PBEsol predicts that L10 FeNi (P4/mmm) has a unit cell volume (2 atoms) of 21.70 Å³ and a volume per atom of 10.85 Å³.
SevenNet-l3i5 (machine-learned potential) gives VNiSi (F-43m) a unit cell volume (12 atoms) of 164.0 Å³.
HSE06 predicts that Fr2Mn2BrCl5 (Amm2) (remark: not the ground state) has a unit-cell volume of 639.1 Å³, a number of atoms in the cell of 20 and a volume per atom of 31.96 Å³.
LDA predicts that Fe2Co2Ga (R-3m) has a volume of the unit cell (hexagonal axes, Z = 3) of 161.6 Å³.
PBEsol predicts that CaCdPb (P-62m) has a conventional cell volume (Z = 3) of 241.3 Å³.
r2SCAN+D3(BJ) gives ZnBr2 (P-3m1) a unit-cell volume of 75.14 Å³ and a number of formula units Z of 1.
PBEsol predicts that RbAgB2F8 (Amm2) has a unit cell volume (Z = 2) of 381.4 Å³ and a volume per atom of 15.89 Å³.
HSE06+D3 predicts that RbTaB2O6 (Pmn2_1) has a unit cell volume of 273.4 Å³, a number of atoms in the cell of 20 and a volume per atom of 13.67 Å³.